Computed values

compound; symmetry; system; functional; result
Co4NiIr5; Amm2; double counting: fixed, bands: pbesol, kelvin: 600; PBEsol+DMFT at 600 K with a fixed double counting; magnetic ions' share of the states at the poorer edge of the gap by DMFT, taken as 0 if there is no gap or a wide band sets it 0.00 %
SrTcO3; Pnma; double counting: following, bands: r2scan, kelvin: 600; r²SCAN+DMFT at 600 K; magnetic ions' share of the states at the poorer edge of the gap by DMFT, taken as 0 if there is no gap or a wide band sets it 70 %
CoFeB2; Pmn2_1; double counting: fixed, bands: pbesol, kelvin: 600; PBEsol+DMFT at 600 K with a fixed double counting; "magnetic ions' share of the states at the poorer edge of the gap by DMFT, taken as 0 if there is no gap or a wide band sets it 0.00 %; mean lasting moment of the Fe atoms by DMFT 0.86 μB"
Mn4V3C5; P-3m1; double counting: fixed, bands: r2scan, kelvin: 600; r²SCAN+DMFT at 600 K with a fixed double counting; magnetic ions' share of the states at the poorer edge of the gap by DMFT, taken as 0 if there is no gap or a wide band sets it 0.00 %
orthorhombic RuSrO3; -; -; r²SCAN+DMFT at 600 K; magnetic ions' share of the states at the poorer edge of the gap by DMFT, taken as 0 if there is no gap or a wide band sets it 0.00 %
BaNb4O6; P4/mmm; -; PBEsol+DMFT at 600 K; magnetic ions' share of the states at the poorer edge of the gap by DMFT, taken as 0 if there is no gap or a wide band sets it 0.00 %
GaZn3Ni8Co4; Pm-3m; double counting: fixed, kelvin: 600; PBEsol+DMFT at 600 K with a fixed double counting; "magnetic ions' share of the states at the poorer edge of the gap by DMFT, taken as 0 if there is no gap or a wide band sets it 0.00 %; mean lasting moment of the Co atoms by DMFT 1.70 μB"
Mn4La2GeSiC2; Amm2; double counting: fixed, bands: r2scan, kelvin: 600; r²SCAN+DMFT at 600 K with a fixed double counting; magnetic ions' share of the states at the poorer edge of the gap by DMFT, taken as 0 if there is no gap or a wide band sets it 0.00 %